Calculated properties

We ran r²SCAN on tetragonal WIr8Tl [I4/mmm] and found that its volume of the unit cell (Z = 4) is 649.6 Å³.

When monoclinic YSc5 [Cm] is calculated with r²SCAN, the unit cell volume (Z = 2) is 316.6 Å³.